DFT results

Q: What does PBEsol+DMFT give for ordered Ta0.5Nb0.5S2 (space group P-3m1)?
A: The electronic heat capacity coefficient is 6.555 mJ/(mol K²).

Q: What does PBEsol+DMFT give for TaCoRh2 (space group P4/mmm)?
A: The electronic heat capacity coefficient is 7.888 mJ/(mol K²).

Q: What does PBEsol+DMFT give for HfPdNiAl (space group P-6m2)?
A: The electronic heat capacity coefficient is 6.872 mJ/(mol K²).

Task: estimate the PBEsol+DMFT result for CaPdNiP2 (space group I-4m2) (+3.6% uniaxial strain along [001]).
Answer: electronic heat capacity coefficient 6.625 mJ/(mol K²)

Q: What does PBEsol+DMFT give for Hf3TiAs4 (space group P3m1)?
A: The electronic heat capacity coefficient is 6.176 mJ/(mol K²).

Task: estimate the PBEsol+DMFT result for Zr2FeIn (space group P4/mmm).
Answer: electronic heat capacity coefficient 19.992 mJ/(mol K²)

Q: What does PBEsol+DMFT give for NbS2 (niobium disulfide) (space group R3m)?
A: The electronic heat capacity coefficient is 5.118 mJ/(mol K²).
In the lab, NbS2 (phase not stated) shows a Sommerfeld coefficient of 10.71 mJ/(mol K²).

Task: estimate the PBEsol+DMFT result for Ta2RuGe2 (space group P4/mbm).
Answer: electronic heat capacity coefficient 3.170 mJ/(mol K²)

Task: estimate the PBEsol+DMFT result for MAX-phase Ti2AlN.
Answer: electronic heat capacity coefficient 5.608 mJ/(mol K²)
In the lab, it shows a Sommerfeld coefficient of 5.92 mJ/(mol K²) (MAX phase, low-temperature heat capacity).

Task: estimate the PBEsol+DMFT result for C15 HfCr2.
Answer: electronic heat capacity coefficient 4.599 mJ/(mol K²)

Q: What does PBEsol+DMFT give for FeAl (iron monoaluminide) (space group Pm-3m) (+1.5% shear strain between [001] and [110])?
A: The electronic heat capacity coefficient is 11.162 mJ/(mol K²).

Task: estimate the PBEsol+DMFT result for Cr2Ir2CoNi (space group P-1) (2 + 2 superlattice).
Answer: electronic heat capacity coefficient 15.624 mJ/(mol K²)

Q: What does PBEsol+DMFT give for Ag3CuRu2 (space group Amm2)?
A: The electronic heat capacity coefficient is 44.922 mJ/(mol K²).

Q: What does PBEsol+DMFT give for CoSiN2 (space group P63/mmc)?
A: The electronic heat capacity coefficient is 6.456 mJ/(mol K²).

Task: estimate the PBEsol+DMFT result for ScTiN (space group P3m1).
Answer: electronic heat capacity coefficient 5.880 mJ/(mol K²)

Task: estimate the PBEsol+DMFT result for Ti2C (dititanium carbide) (space group P-3m1).
Answer: electronic heat capacity coefficient 4.995 mJ/(mol K²)